Computed values

| crystal | functional | remark | electronic dielectric constant | relative permittivity εr (static) |
|---|---|---|---|---|
| glassy Si-Ca-Al-O-N (cation ratio Si:Ca:Al = 57:22:21, N/(N+O) = 0.21) | r2SCAN+rVV10 | a learned potential made the glass | 2.82 | 7.76 |
| amorphous Al61Mg31Si8 oxide | r2SCAN+rVV10 | a learned potential made the glass | 2.78 | 9.10 |
| amorphous Ge9Se75S16 | r2SCAN+rVV10 | a learned potential made the glass | 6.72 | 8.10 |
| glassy La0.31Te0.69Ox | r2SCAN+rVV10 | a learned potential made the glass | 4.19 | 19.2 |
| glassy As–Te–Se (40 at.% As, 34 at.% Te and 26 at.% Se) | r2SCAN+rVV10 | a learned potential made the glass | 12.6 | 19.6 |
| glassy Ta0.59La0.41Ox | r2SCAN+rVV10 | a learned potential made the glass | 4.22 | 21.7 |
| amorphous Hf75Ti25 oxide | r2SCAN+rVV10 | a learned potential made the glass | 4.67 | 21.2 |
| glassy Si0.37B0.34Y0.29Ox | r2SCAN+rVV10 | a learned potential made the glass | 2.74 | 7.97 |
| glassy Ge–Sb–Se (20 at.% Ge, 12 at.% Sb and 68 at.% Se) | r2SCAN+rVV10 | a learned potential made the glass | 7.31 | 12.6 |
| glassy Si0.473C0.231N0.297:H (9 at.% H, density 2.811 g/cm³) | r2SCAN+rVV10 | a learned potential made the glass | 5.61 | 9.63 |